DFT results

Fr₂Cd₂S₃ in C2/m | r2SCAN with spin–orbit coupling | valence-band spin splitting: 0.00 meV | valence-band spin-splitting coefficient α: 0.00 eV Å | conduction-band spin splitting: 0.00 meV | CB spin-splitting coefficient α: 0.00 eV Å
CsAs₄O₆I in P6/mmm | r2SCAN with spin–orbit coupling | valence-band spin splitting: 0.00 meV | valence-band spin-splitting coefficient α: 0.00 eV Å | conduction-band spin splitting: 0.00 meV | CB spin-splitting coefficient α: 0.00 eV Å